Computed values

Formula & Symmetry & Theory & Result \\
\hline
Zn2SiO4-III & Pnma & PET-OMat-S (machine-learned potential) & volume of the conventional unit cell 363.5 Å³; number of atoms in the cell 28 \\
AlIr2V3O12 & Imm2 & r2SCAN+U & volume of the conventional unit cell (144 atoms) 1699 Å³ \\
NbPdGe & Pnma & PBEsol & volume of the conventional unit cell (Z = 4) 186.6 Å³ \\
CaAl4S7 & Pmn21 & r2SCAN & volume of the conventional unit cell 558.5 Å³; number of formula units Z 2; volume per atom 23.27 Å³ \\
B5PBi2Sb2 & I-4m2 & r2SCAN & volume of the conventional unit cell 352.9 Å³; number of formula units Z 2; volume per atom 17.65 Å³ \\
elpasolite Cs2NaBiBr6 & - & r2SCAN & volume of the conventional unit cell (40 atoms) 1507 Å³ \\
TiSn3O5 & P2/c & r2SCAN+rVV10 & volume of the conventional unit cell 542.5 Å³; number of formula units Z 4 \\
V4AlGeC2 & Pmma & r2SCAN & volume of the conventional unit cell 187.7 Å³; number of atoms in the cell 16; volume per atom 11.73 Å³ \\